Computed values

* tetragonal RbScTiO$_4$ (I$\bar{4}$, no. 82): r²SCAN ρ$_{calc}$ 2.79 g/cm3, ΔE vs. competing phases 127 meV atom⁻¹, cohesive energy E$_c$ 6.09 eV atom⁻¹
* PrSF (P4/nmm): GGA-PBE ρ$_{calc}$ 5.68 g/cm3, ΔE vs. competing phases -37 meV atom⁻¹; vs lab value: density 5.9 g/cm³ (tetragonal PbFCl type, X-ray density)
* triclinic NaF(BF$_4$) (P$\bar{1}$, no. 2): r²SCAN ρ$_{calc}$ 2.09 g/cm3, ΔE vs. competing phases 26 meV atom⁻¹, cohesive energy E$_c$ 4.37 eV atom⁻¹
* tetragonal Mg$_2$CrH$_8$ (I$\bar{4}$2m, no. 121): r²SCAN ρ$_{calc}$ 2.19 g/cm3, ΔE vs. competing phases 10 meV atom⁻¹, cohesive energy E$_c$ 2.47 eV atom⁻¹
* orthorhombic BaPdPbBi (Cmcm, no. 63): r²SCAN+rVV10 ρ$_{calc}$ 9.06 g/cm3, ΔE vs. competing phases 12 meV atom⁻¹, cohesive energy E$_c$ 3.78 eV atom⁻¹, electronic density of states at the Fermi level N(E$_F$) 0.45 per eV per atom
* LaOBr (P4/nmm): r²SCAN+D4 ρ$_{calc}$ 6.06 g/cm3, ΔE vs. competing phases -171 meV atom⁻¹; vs lab value: density 6.11 g/cm³ (PbFCl type, X-ray density from lattice constants, X-ray diffraction)
* enargite (Cu$_3$AsS$_4$): r²SCAN ρ$_{calc}$ 4.52 g/cm3, cohesive energy E$_c$ 3.58 eV atom⁻¹; vs lab value: density 4.45 g/cm³ (enargite, natural mineral)
* alpha-sodium manganese dioxide (C2/m, no. 12): r²SCAN+U+rVV10 ρ$_{calc}$ 4.29 g/cm3, ΔE vs. competing phases -62 meV atom⁻¹; vs lab value: NaMnO2 (β, Pmmn): density 4.2 g/cm³
* Rb2HgCrF4 (I4/mmm): r²SCAN+U ρ$_{calc}$ 5.20 g/cm3, ΔE vs. competing phases 126 meV atom⁻¹
* monoclinic Ca$_2$Ni$_3$Mn$_2$O$_{12}$ (C2/m, no. 12): r²SCAN+U ρ$_{calc}$ 4.29 g/cm3, ΔE vs. competing phases 41 meV atom⁻¹
* cubic Au$_3$TaSe$_4$ (P$\bar{4}$3m, no. 215): r²SCAN+rVV10 ρ$_{calc}$ 8.30 g/cm3, ΔE vs. competing phases 112 meV atom⁻¹, cohesive energy E$_c$ 4.11 eV atom⁻¹
* rhombohedral Bi$_2$TeI (R$\bar{3}$m, no. 166): rev-vdW-DF2 ρ$_{calc}$ 7.36 g/cm3, ΔE vs. competing phases 21 meV atom⁻¹, electronic density of states at the Fermi level N(E$_F$) 0.02 per eV per atom
* CsNiCrF6 (Imma): r²SCAN ρ$_{calc}$ 4.37 g/cm3, ΔE vs. competing phases -29 meV atom⁻¹, cohesive energy E$_c$ 4.45 eV atom⁻¹
* MAX-phase Ta$_2$GaC: GGA-PBEsol ρ$_{calc}$ 13.18 g/cm3, average nearest-neighbor distance 2.322 angstrom, lattice parameter a 3.095 angstrom, cell length c 13.48 angstrom, average distance from the Ta site to its 3 nearest neighbors 2.165 angstrom; vs lab value: density 13.05 g/cm³ (theoretical density from lattice parameters), a = 3.1, c = 13.57 Å (MAX phase)
* tetragonal KAu$_2$Bi (P4/nmm, no. 129): r²SCAN+rVV10 ρ$_{calc}$ 9.49 g/cm3, ΔE vs. competing phases 88 meV atom⁻¹, cohesive energy E$_c$ 2.97 eV atom⁻¹
* orthorhombic Tl$_2$Pb$_2$Te$_3$ (Fdd2, no. 43): r²SCAN+rVV10 ρ$_{calc}$ 8.51 g/cm3, ΔE vs. competing phases 31 meV atom⁻¹, cohesive energy E$_c$ 3.04 eV atom⁻¹
* orthorhombic AgHgSCl (Pmma, no. 51): r²SCAN+rVV10 ρ$_{calc}$ 6.36 g/cm3, ΔE vs. competing phases -3 meV atom⁻¹, cohesive energy E$_c$ 2.54 eV atom⁻¹
* NaBH4S4 (Pc): r²SCAN ρ$_{calc}$ 1.59 g/cm3, ΔE vs. competing phases -5 meV atom⁻¹, cohesive energy E$_c$ 3.31 eV atom⁻¹
* tetragonal NaMn$_4$As$_3$ (P4/mmm, no. 123): GGA-PBE ρ$_{calc}$ 5.39 g/cm3, ΔE vs. competing phases 105 meV atom⁻¹, cohesive energy E$_c$ 3.38 eV atom⁻¹, electronic density of states at the Fermi level N(E$_F$) 0.38 per eV per atom
* rhombohedral barium hexafluorogermanate (R$\bar{3}$m, no. 166): r²SCAN ρ$_{calc}$ 4.86 g/cm3, cohesive energy E$_c$ 4.77 eV atom⁻¹; vs lab value: density 4.56 g/cm³
* ZnO (F-43m), -1.2% uniaxial strain along [110]: GGA-PBEsol ρ$_{calc}$ 5.754 g/cm3, average nearest-neighbor distance 1.968 angstrom, minimum distance from O to its nearest neighbors 1.968 angstrom, longest O bond length in the first coordination shell 1.969 angstrom, strain averaged over the two transverse directions 0.448 %; vs lab value: unstrained ZnO (wurtzite, P63mc): density 5.67 g/cm³ (300 K)
* cubic RhSbTe (P2$_1$3, no. 198): r²SCAN ρ$_{calc}$ 8.73 g/cm3, ΔE vs. competing phases -68 meV atom⁻¹, cohesive energy E$_c$ 3.97 eV atom⁻¹; vs lab value: RhSbTe (pyrite type): density 8.96 g/cm³ (298 K, X-ray density)
* Cu4Sc5O10 (C2/m): GGA-PBE ρ$_{calc}$ 4.07 g/cm3, ΔE vs. competing phases 65 meV atom⁻¹, cohesive energy E$_c$ 5.89 eV atom⁻¹, electronic density of states at the Fermi level N(E$_F$) 0.32 per eV per atom
* BiNbO4 (P2/c): GGA-PBE ρ$_{calc}$ 7.43 g/cm3, ΔE vs. competing phases 8 meV atom⁻¹, cohesive energy E$_c$ 5.77 eV atom⁻¹; vs lab value: BiNbO4 (phase not stated): density 7.297 g/cm³ (from XRD lattice parameters)